First-principles data

YZn2Ga2 in I4/mmm, at 3 GPa; r2SCAN+SOC; DOS near EF (about ±0.2 eV): 0.226 states/eV per atom
AlIr₃ in I4/mcm, +2% (001) biaxial strain; SG4; DOS near EF (about ±0.2 eV): 0.824 states/eV per atom; strain energy: 13.66 meV per atom; direction-averaged in-plane stress σip (positive for tension): 7.406 GPa
CGe₃ in P4̄m2; LAK; DOS near EF (about ±0.2 eV): 0.044 states/eV per atom
CuV₃ in Cmmm; MS-B86bl; DOS near EF (about ±0.2 eV): 0.927 states/eV per atom; average electron speed at the Fermi level: 3.259 10⁵ m/s